Formula; Space group; Theory; Result
KTcF6; Fm-3m; r2SCAN; "nearest neighbours (Tc–F) 1.88 Å; nearest neighbours (K–F) 2.64 Å"
Sr2AuP; Fm-3m; r2SCAN; energy of formation -1.0 eV per atom